Computed values

[derived from AMSET without the carriers' screening of phonons (r²SCAN's bands fitted to HSE06's, with spin-orbit coupling), and from the phonons' Boltzmann equation (r²SCAN+rVV10)] rock-salt MgTe, temperature: 300: ZT_max (n-type, T = 600 K, κ_ph scaled from 300 K) = 0.22
[derived from AMSET without the carriers' screening of phonons (r²SCAN's bands fitted to HSE06's, with spin-orbit coupling), and from the phonons' Boltzmann equation (r²SCAN+rVV10)] orthorhombic Sr2ZnS3 (space group Pnma): ZT_max (n-type, T = 600 K, κ_ph scaled from 300 K) = 0.111